Simulation summary

| crystal | symmetry | method | result |
|---|---|---|---|
| tetragonal SrIr₂Sn₂ | P4/nmm, No. 129 | r²SCAN | L* (CIELAB colour) 79; a* -1; b* coordinate in CIELAB colour space 7; colour coordinate C* (CIELAB) 7 |
| tetragonal HfTaIr₂ | P4/mmm, No. 123 | r²SCAN | L* (CIELAB colour) 74; a* -1; b* coordinate in CIELAB colour space -7; colour coordinate C* (CIELAB) 7 |
| orthorhombic AgAu₂ | Immm, No. 71 | r²SCAN | L* (CIELAB colour) 91; b* coordinate in CIELAB colour space 36; colour coordinate C* (CIELAB) 36 |
| orthorhombic NbCuSn | Pnma, No. 62 | r²SCAN | L* (CIELAB colour) 76; a* 0.00; b* coordinate in CIELAB colour space 3; colour coordinate C* (CIELAB) 3 |
| tetragonal Mg₂Cu | I4/mcm, No. 140 | r²SCAN | L* (CIELAB colour) 94; a* -1; b* coordinate in CIELAB colour space 4; colour coordinate C* (CIELAB) 4 |
| rhombohedral CaY₃In₄ | R3̄m, No. 166 | r²SCAN | L* (CIELAB colour) 82; a* -1; b* coordinate in CIELAB colour space -3; colour coordinate C* (CIELAB) 4 |
| La5Rh2Au5 | C2/m | r²SCAN | L* (CIELAB colour) 77; a* -1; b* coordinate in CIELAB colour space 3; colour coordinate C* (CIELAB) 3 |
| cubic V₆IrSb | Pm3̄, No. 200 | r²SCAN | L* (CIELAB colour) 85; a* -1; b* coordinate in CIELAB colour space 2; colour coordinate C* (CIELAB) 2 |
| rhombohedral Sr₂Au₆Ga₃ | R3̄c, No. 167 | r²SCAN | L* (CIELAB colour) 83; a* 1; b* coordinate in CIELAB colour space 5; colour coordinate C* (CIELAB) 5 |
| hexagonal LuNi₂Be₃ | P6/mmm, No. 191 | r²SCAN | L* (CIELAB colour) 78; a* 0.00; b* coordinate in CIELAB colour space 6; colour coordinate C* (CIELAB) 6 |
| Sr2Pd5P2 | P4/mmm | r²SCAN | L* (CIELAB colour) 78; a* 1; b* coordinate in CIELAB colour space 3; colour coordinate C* (CIELAB) 4 |
| trigonal Hf₂Pd₄ZnAl | P3̄m1, No. 164 | r²SCAN | L* (CIELAB colour) 65; a* 7; b* coordinate in CIELAB colour space -10; colour coordinate C* (CIELAB) 12 |
| hexagonal LaRh₄Cu | P6̄m2, No. 187 | r²SCAN | L* (CIELAB colour) 84; a* 0.00; b* coordinate in CIELAB colour space 3; colour coordinate C* (CIELAB) 3 |
| tetragonal Zr₂PdCu | P4/mmm, No. 123 | r²SCAN | L* (CIELAB colour) 79; a* -2; b* coordinate in CIELAB colour space 20; colour coordinate C* (CIELAB) 21 |
| orthorhombic NiCu₆Zn₅ | Immm, No. 71 | r²SCAN | L* (CIELAB colour) 89; a* 0.00; b* coordinate in CIELAB colour space 18; colour coordinate C* (CIELAB) 18 |
| Sc2Ag4In3 | P-3m1 | r²SCAN | L* (CIELAB colour) 79; a* -1; b* coordinate in CIELAB colour space 3; colour coordinate C* (CIELAB) 3 |